First-principles data

N4ScTi3 [Cmmm, #65] was studied in r2SCAN, where its D(E_F) equals 0.38 per eV per atom. Within r2SCAN, CoIr4V4 [I4/mmm, #139] is found to have a D(E_F) of 0.72 per eV per atom. In3Zr7 [C2/m, #12] was studied in r2SCAN, where its D(E_F) equals 1.03 per eV per atom. Au3Mg2Sc [P4/mmm, #123] was studied in r2SCAN, where its D(E_F) equals 0.40 per eV per atom. AlO6RhSr2 [Fm-3m, #225] was studied in r2SCAN, where its D(E_F) equals 0.29 per eV per atom. Within r2SCAN, Au5Ca6In [Cmmm, #65] is found to have a D(E_F) of 0.64 per eV per atom. BHf4N2 [Cmcm, #63] was studied in r2SCAN, where its D(E_F) equals 0.28 per eV per atom. Within r2SCAN, PdPt14Rh [Amm2, #38] is found to have a D(E_F) of 1.51 per eV per atom.